First-principles data

CGe$_{2}$Pt$_{3}$Ti$_{3}$ (space group #119) / DFT (PBEsol) / lowest ω$_{opt}$(Γ) (< 0 if imaginary): 66.72 cm^-1
ordered Mg$_{0.75}$Cd$_{0.25}$O (space group #65), under an applied pressure of 10 GPa / DFT (PBEsol) / lowest ω$_{opt}$(Γ) (< 0 if imaginary): 159.8 cm^-1 / directionally averaged lattice thermal conductivity κ$_{L}$ at 300 K: 13.97 W m-1 K-1 / Tr(κ$_{L}$)/3 at 300 K with zero isotopic mass variance: 14.58 W m-1 K-1
Nb$_{2}$Ta$_{2}$Ti (space group #12) / HSE06 hybrid DFT / lowest ω$_{opt}$(Γ) (< 0 if imaginary): 57.62 cm^-1
CdMgTe$_{7}$Zn$_{5}$ (space group #160) / DFT (PBEsol) / lowest ω$_{opt}$(Γ) (< 0 if imaginary): 18.42 cm^-1